DFT results

compound & space group & theory & result \\
\hline
monoclinic Ba$_2$ZnO$_3$ & C2/c & r2SCAN meta-GGA & rms displacement along one axis (O, 0 K) 6.5 pm; rms displacement along one axis (O, 300 K) 10.6 pm; rms displacement along one axis (Zn, 0 K) 4.1 pm; rms displacement along one axis (Zn, 300 K) 8.2 pm; rms displacement along one axis (Ba, 0 K) 3.8 pm; rms displacement along one axis (Ba, 300 K) 9.2 pm \\
hexagonal RbNbTe$_2$ & P-6m2 & r2SCAN meta-GGA & rms displacement along one axis (Rb, 0 K) 5.0 pm; rms displacement along one axis (Rb, 300 K) 12.5 pm; rms displacement along one axis (Nb, 0 K) 3.6 pm; rms displacement along one axis (Nb, 300 K) 8.0 pm; rms displacement along one axis (Te, 0 K) 3.6 pm; rms displacement along one axis (Te, 300 K) 8.7 pm \\
orthorhombic BaSrZnP₂ & Cmc2₁ & r2SCAN meta-GGA & rms displacement along one axis (Ba, 0 K) 4.1 pm; rms displacement along one axis (Ba, 300 K) 10.7 pm \\
tetragonal InAlP$_2$ & I-42d & r2SCAN meta-GGA & rms displacement along one axis (Al, 0 K) 5.1 pm; rms displacement along one axis (Al, 300 K) 8.6 pm; rms displacement along one axis (P, 0 K) 4.8 pm; rms displacement along one axis (P, 300 K) 8.4 pm; rms displacement along one axis (In, 0 K) 3.9 pm; rms displacement along one axis (In, 300 K) 9.1 pm \\